{"formula": "AgF4K", "sg": "No. 140", "xc": "hybrid DFT (HSE06)", "heat of formation [eV per atom]": -1.77}
{"formula": "CoCrLu2O6", "sg": "No. 14", "xc": "r2SCAN+U", "shear modulus [GPa]": 108, "Young's modulus E [GPa]": 276}
{"formula": "CaH4Rb2", "sg": "No. 139", "xc": "r2SCAN+rVV10", "total magnetic moment per atom [μB per atom]": 0.00}
{"formula": "CsH2Tl", "sg": "No. 63", "xc": "DFT (r2SCAN)", "density [g/cm³]": 5.17, "E_coh [eV per atom]": 1.97, "DOS at EF [per eV per atom]": 0.008}
{"formula": "cubic Ag2O", "sg": "No. 224", "xc": "DFT (PBEsol)", "lowest ω_opt(Γ) (< 0 if imaginary) [1/cm]": 43.69}
{"formula": "As2SeTe2", "sg": "No. 166", "xc": "DFT (r2SCAN)", "ε∞": 32.90}
{"formula": "HfNbSi2", "sg": "No. 123", "xc": "optB86b-vdW", "mean density of states in a window of roughly ±0.2 eV centred on EF [states/eV per atom]": 0.629, "mean Fermi speed [10⁵ m/s]": 3.952}
{"formula": "Fe3IrP8", "sg": "No. 10", "xc": "DFT (r2SCAN)", "remark": "the magnetic order is undecided", "total magnetic moment per atom [μB per atom]": 0.08}
{"formula": "BeNiSi", "sg": "No. 129", "xc": "DFT (r2SCAN)", "heat of formation [eV per atom]": -0.19}
{"formula": "LaCu2In", "sg": "Fm-3m", "case": "no spin", "xc": "DFT (PBE)", "calculated electronic band gap [eV]": 0.00}
{"formula": "BaCl8Sr3", "sg": "No. 221", "xc": "PET-OMAD-S (machine-learned potential)", "volume per atom [Å³/atom]": 28.5}
{"formula": "HgMgS2", "sg": "No. 115", "case": "+1% (001) biaxial strain", "xc": "DFT (PBEsol)", "ε⊥ (normal to the (001) plane) [%]": -1.609}
{"formula": "InPb2Sc", "sg": "No. 123", "xc": "r2SCAN+rVV10", "heat of formation [eV per atom]": -0.24}
{"formula": "Na2Ra", "sg": "No. 227", "xc": "DFT (r2SCAN)", "density [g/cm³]": 3.02, "energy relative to the most stable decomposition products [meV/atom]": 10, "E_coh [eV per atom]": 1.21, "DOS at EF [per eV per atom]": 0.76}
{"formula": "C3NbTaW", "sg": "No. 107", "xc": "DFT (PBEsol)", "mean density of states in a window of roughly ±0.2 eV centred on EF [states/eV per atom]": 0.385}
{"formula": "C2CaCdO6", "sg": "No. 148", "xc": "DFT (r2SCAN)", "conduction-band effective mass [mₑ]": 0.82}